Simulation summary

Compound & Symmetry & Case & Functional & Remark & Result \\
\hline
ordered Hg$_{0.5}$Zn$_{0.5}$S & P$\bar{4}$m2 & F$_{\mathrm{S}}$, growth conditions most conducive to defect formation & r2SCAN with HSE06 band edges & - & energy of formation for net charge +1 with the electron chemical potential at the VBM -0.18 eV; energy of formation for net charge -1 with the electron chemical potential at the VBM 2.16 eV \\
24R-silicon carbide & R3m & Vac$_{\mathrm{Si}}$, 3a site at x = 0, y = 0, z = 0.71, growth conditions giving the lowest defect formation energy & r2SCAN with HSE06 band edges & - & energy of formation for net charge +2 with the electron chemical potential at the VBM 3.43 eV; energy of formation for net charge +1 with the electron chemical potential at the VBM 4.82 eV; energy of formation for net charge 0 with the electron chemical potential at the VBM 6.90 eV; energy of formation for net charge -1 with the electron chemical potential at the VBM 8.45 eV; energy of formation for net charge -2 with the electron chemical potential at the VBM 10.97 eV; energy of formation for net charge -3 with the electron chemical potential at the VBM 13.87 eV \\
RhGeTe & Pbca & Sb$_{\mathrm{Te}}$, growth conditions most conducive to defect formation & r2SCAN with HSE06 band edges & - & energy of formation for net charge 0 with the electron chemical potential at the VBM 0.69 eV; energy of formation for net charge -1 with the electron chemical potential at the VBM 0.77 eV \\
AlBeLa$_3$S$_7$ & P6$_3$ & Mg$_{\mathrm{Al}}$, growth conditions most conducive to defect formation & r2SCAN with HSE06 band edges & - & energy of formation for net charge +1 with the electron chemical potential at the VBM 1.42 eV; energy of formation for net charge 0 with the electron chemical potential at the VBM 0.83 eV; energy of formation for net charge -1 with the electron chemical potential at the VBM 0.87 eV \\
cubic disodium sulfide & - & Na$_{\mathrm{i}}$, growth conditions most conducive to defect formation & r2SCAN with HSE06 band edges & - & energy of formation for net charge +1 with the electron chemical potential at the VBM -2.31 eV; energy of formation for net charge 0 with the electron chemical potential at the VBM 1.11 eV \\
TlLi$_5$O$_4$ & P4$_2$/nmc & Li$_{\mathrm{i}}$, growth conditions most conducive to defect formation & r2SCAN with HSE06 band edges & further charges may be stable & energy of formation for net charge +1 with the electron chemical potential at the VBM -1.72 eV \\
AlHg$_2$AgTe$_4$ & I$\bar{4}$2m & H$_{\mathrm{i}}$, growth conditions most conducive to defect formation & r2SCAN+rVV10 with HSE06 band edges & - & energy of formation for net charge +1 with the electron chemical potential at the VBM 0.98 eV; energy of formation for net charge -1 with the electron chemical potential at the VBM 2.56 eV \\
γ-indium monoselenide & - & O$_{\mathrm{Se}}$, 3a site at x = 0, y = 0, z = 0.49, growth conditions giving the lowest defect formation energy & r2SCAN+rVV10 with HSE06 band edges & - & energy of formation for net charge 0 with the electron chemical potential at the VBM 0.88 eV; energy of formation for net charge -1 with the electron chemical potential at the VBM 2.64 eV \\
rock-salt magnesium selenide & - & Cu$_{\mathrm{Mg}}$, growth conditions most conducive to defect formation & r2SCAN with HSE06 band edges & further charges may be stable & energy of formation for net charge 0 with the electron chemical potential at the VBM 0.52 eV; energy of formation for net charge -1 with the electron chemical potential at the VBM 2.13 eV \\